Simulation summary

[PBE+D3(BJ)] CuInCl4 (P2/m): unit cell volume (Z = 1) = 136.9 Å³
[PET-OMat-S (machine-learned potential)] NdCuP₂ (I4̄m2): cell volume = 150.3 Å³, number of formula units Z = 2, volume per atom = 18.79 Å³
[DFT (r2SCAN)] LiBe₂(BO₃)F₂ (P321): volume of the conventional unit cell = 98.19 Å³, number of formula units Z = 1, volume per atom = 10.91 Å³
[r²SCAN+U] ZnNi2O4 (I41/amd): unit cell volume (28 atoms) = 276.1 Å³
[PET-MAD-S 1.6 (machine-learned potential)] Pb₂SrCaS₄ (P2/m): unit cell volume = 209.8 Å³, number of formula units Z = 1, volume per atom = 26.23 Å³
[HSE06+D3] Na₄SeS (P4/mmm): volume of the conventional unit cell = 136.7 Å³, number of formula units Z = 1, volume per atom = 22.79 Å³
[r²SCAN+U] NaCuZr₂F₁₁ (P1̄): cell volume = 209.8 Å³, number of atoms in the cell = 15, volume per atom = 13.99 Å³
[MACE-MPA-0+D3(BJ) (machine-learned potential)] wurtzite gallium phosphide (P6₃mc): unit cell volume (Z = 2) = 81.36 Å³, volume per atom = 20.34 Å³
[WC] lead diselenide (Pnnm): cell volume V = 187.2 Å³, number of formula units Z = 2
[r²SCAN+rVV10] CsRbTe3 (Cmc21): unit-cell volume (Z = 4) = 854.8 Å³
[SevenNet-0 (machine-learned potential)] Mg4Se3Te (P3m1): volume of the conventional unit cell = 229.5 Å³, number of atoms in the cell = 8
[DFT (LDA)] Pd2In (R3m): unit cell volume (hexagonal axes, Z = 3) = 145.2 Å³
[DFT (r2SCAN)] LaAg₂Pb₂ (I4/mmm): conventional cell volume = 265.5 Å³, number of formula units Z = 2
[DFT (r2SCAN)] CdZnS₂ (Pmc2₁): volume of the unit cell = 178.6 Å³, number of formula units Z = 2, volume per atom = 22.32 Å³
[DFT (r2SCAN)] ScInN₂ (R3̄m): unit-cell volume (hexagonal axes, 24 atoms) = 289.8 Å³
[DFT (r2SCAN)] erbium tantalate (P2/c): unit cell volume (12 atoms) = 144.1 Å³